PET-OMat-S (machine-learned potential) gives molybdenum tungsten carbide (MoWC₂) (P1̄) a unit cell volume of 91.52 Å³ and a number of atoms in the cell of 8.
r²SCAN+rVV10 gives ThCdNAs (R3̄m) a cell volume V (hexagonal axes, Z = 6) of 495.9 Å³ and a volume per atom of 20.66 Å³.
PET-OMat-S (machine-learned potential) predicts that IrNi₂Sn intermetallic (P4/mmm) has a cell volume V (Z = 1) of 55.97 Å³.
r²SCAN predicts that K₃MoO₄F (Pnma) has a conventional cell volume (Z = 4) of 707.8 Å³ and a volume per atom of 19.66 Å³.
r²SCAN gives Sc₂Bi intermetallic (I4/mmm) a unit cell volume of 298.2 Å³ and a number of formula units Z of 4.
GGA-PBE gives niobium monoarsenide (I4₁md) a volume of the unit cell of 142.1 Å³ and a number of atoms in the cell of 8.
r²SCAN predicts that Ca₂LaZn₉ intermetallic (R3̄m) has a unit-cell volume (hexagonal axes, Z = 3) of 671.8 Å³.
GGA-PBEsol gives rubidium osmium oxide (RbOs₂O₆) (Fd3̄m) a unit cell volume (Z = 8) of 1045 Å³.